DFT results

r²SCAN gives cubic Gd6Mg23C in Fm-3m, cubic a zz component of the Gd electric-field-gradient tensor in its principal axis system of -7.36 ×10²¹ V/m², a Gd quadrupolar asymmetry parameter η_Q of 0.01, a Gd NQCC (absolute value) of 226 MHz, a maximum gadolinium nuclear quadrupole resonance (NQR) frequency of 113 MHz, a zz component of the C electric-field-gradient tensor in its principal axis system of -0.07 ×10²¹ V/m² and a C quadrupolar asymmetry parameter η_Q of 0.00.